DFT results

| Compound | Symmetry | Theory | Remark | Result |
|---|---|---|---|---|
| monoclinic PtPdTe2Se2 | Pm | MACE-MPA-0 (machine-learned potential) | - | volume of the conventional unit cell (Z = 1) 140.9 Å³ |
| tetragonal HfZr2GeO8 | P-4m2 | PBE | - | cell volume 135.1 Å³; number of formula units Z 1; volume per atom 11.26 Å³ |
| tetragonal AlCoB | P4/nmm | PBEsol | - | volume of the conventional unit cell 60.63 Å³; number of atoms in the cell 6; volume per atom 10.10 Å³ |
| hexagonal rubidium dibromoiodate | P63/mmc | BEEF-vdW | doubtful: it relaxed to a cell whose proportions differ from the given one's by over 8% | unit cell volume (Z = 2) 449.1 Å³ |
| Sc4As3Se | Cmmm | PET-MAD-S 1.6 (machine-learned potential) | - | volume of the conventional unit cell 328.2 Å³; number of formula units Z 2; volume per atom 20.51 Å³ |
| tetragonal CuPO2 | I-42d | MACE-MPA-0 (machine-learned potential) | - | volume of the unit cell (16 atoms) 189.3 Å³ |
| orthorhombic K2Li2TiSe4 | C222 | r2SCAN | - | cell volume V (18 atoms) 489.9 Å³; volume per atom 27.21 Å³ |
| monoclinic Al8Se7S | Pm | PET-OMAD-S+D3(BJ) (machine-learned potential) | - | cell volume V 366.8 Å³; number of formula units Z 1 |
| hexagonal Sc3Zr2Pt3 | P63/mcm | r2SCAN | - | volume of the unit cell (Z = 2) 315.2 Å³ |
| trigonal CsTlTiF6 | P3m1 | PET-MAD-S 1.6 (machine-learned potential) | - | cell volume V (9 atoms) 154.7 Å³ |
| rhombohedral Ni2CuSn4 | R-3m | PBEsol | - | cell volume V (hexagonal axes) 385.7 Å³; number of atoms in the cell 21 |
| KScSn2O6 | P4/mmm | PBE | - | unit cell volume (Z = 1) 131.1 Å³; volume per atom 13.11 Å³ |
| Li3TaS4 | Pmn21 | r2SCAN+rVV10 | - | volume of the conventional unit cell (Z = 2) 342.6 Å³ |
| rhombohedral SrAl2HfO6 | R32 | PBEsol | - | volume of the unit cell (hexagonal axes, 30 atoms) 306.4 Å³ |
| monoclinic ScInAl2N4 | Cm | r2SCAN | - | unit-cell volume 163.8 Å³; number of atoms in the cell 16 |
| cubic perovskite barium metasilicate | - | r2SCAN | - | volume of the unit cell (Z = 1) 54.49 Å³ |
| tetragonal HgSn2ZnO4 | P4mm | rev-vdW-DF2 | - | conventional cell volume (8 atoms) 136.8 Å³; volume per atom 17.10 Å³ |
| monoclinic Ge2Se5 | C2/c | r2SCAN+rVV10 | - | unit cell volume (28 atoms) 796.9 Å³ |
| CuMgGaTe3 | Cm | r2SCAN+rVV10 | - | unit-cell volume 348.2 Å³; number of formula units Z 2 |
| cubic NaMgNdHg | F-43m | MS2 | not the ground state | conventional cell volume 427.0 Å³; number of formula units Z 4 |
| CsCl-type PdCu | - | PET-OMAD-S (machine-learned potential) | - | unit cell volume 25.97 Å³; number of atoms in the cell 2 |
| monoclinic Ag4Cd2Si2SeS7 | Pm | HSE06 | - | volume of the unit cell 366.4 Å³; number of atoms in the cell 16 |
| Ag2Pb2S3 | C2/m | PET-OMAD-S (machine-learned potential) | - | unit cell volume (Z = 2) 332.6 Å³ |
| tetragonal Cu4La3SbO4S2Se2 | I4mm | PBEsol | - | unit cell volume (32 atoms) 526.8 Å³; volume per atom 16.46 Å³ |